First-principles data

| Crystal | Symmetry | Method | Result |
|---|---|---|---|
| MgHgTe2 | Pmn21, no. 31 | r2SCAN | unit-cell volume 276.9 Å³; number of atoms in the cell 8 |
| Au4Ag | I4/mmm, no. 139 | TM | unit-cell volume (10 atoms) 170.1 Å³ |